DFT results

Boltzmann equation in r2SCAN+rVV10, with Mg's mass set to 112.4 run on tetragonal MgGeP2 (I-42d), temperature: 300, mass of: Mg, mass: 112.4 finished: average lattice thermal conductivity at 300 K (BTE, r2SCAN) with the atomic mass of one element changed = 17.10 W/mK, largest eigenvalue of κ_lat (r2SCAN, phonon BTE, T = 300 K, one element's mass altered) = 17.24 W/mK, lattice thermal conductivity along the least conductive direction at 300 K (BTE, r2SCAN, one element's atomic mass modified) = 17.04 W/mK, r2SCAN-BTE phonon thermal conductivity anisotropy factor (highest/lowest direction) at 300 K after changing the atomic mass of one element = 1.01, r2SCAN BTE isotope-pure κ_ph at T = 300 K, averaged over directions, with one element assigned a different mass = 18.87 W/mK, average frequency-normalised phonon broadening at 300 K from Boltzmann transport in r2SCAN with a modified mass for one element = 0.67 %